Calculated properties

DFT (PBEsol) run on CaPdRuGe2 (space group #119) finished: unit-cell volume = 178.2 Å³, number of atoms in the cell = 10
SevenNet-0+D3(BJ) (machine-learned potential) run on HfTiGe2O8 (space group #8) finished: volume of the conventional unit cell = 282.3 Å³, number of formula units Z = 2
DFT (r2SCAN) run on CaPtAs2O8 (space group C2/m) finished: volume of the unit cell (Z = 2) = 311.3 Å³, volume per atom = 12.97 Å³
DFT (r2SCAN) run on Ca2La3Ge3 (space group P63/mcm) finished: cell volume (Z = 2) = 469.8 Å³
PET-OMat-S (machine-learned potential) run on MgPb (space group R-3m) finished: unit cell volume (hexagonal axes) = 161.7 Å³, number of atoms in the cell = 6
PET-MAD-S 1.6 (machine-learned potential) run on InAl4BAs6 (space group #8) finished: volume of the conventional unit cell = 531.8 Å³, number of formula units Z = 2, volume per atom = 22.16 Å³
hybrid DFT (HSE06) run on VHf2NbC4 (space group #65) finished: cell volume V (Z = 2) = 178.8 Å³
DFT (LDA) run on BaPtIrGe2 (space group #119) finished: volume of the conventional unit cell (10 atoms) = 207.0 Å³
DFT (r2SCAN) run on WO(PO4) (space group #62) finished: unit-cell volume = 395.1 Å³, number of formula units Z = 4
MS2 run on Ta6SnSb (space group #200) finished: unit cell volume (Z = 1) = 144.6 Å³
DFT (PBEsol) run on Ba2ZnAl (space group R3m) finished: unit cell volume (hexagonal axes, Z = 3) = 460.0 Å³
r2SCAN+rVV10 run on Mn3Sb2S6 (space group C2) finished: cell volume V = 500.3 Å³, number of formula units Z = 2